{"compound": "LaBa₂O₃", "space_group": "C2/m, #12", "method": "DFT-PBEsol", "volume of the conventional unit cell [Å³]": 227.3, "number of formula units Z": 2}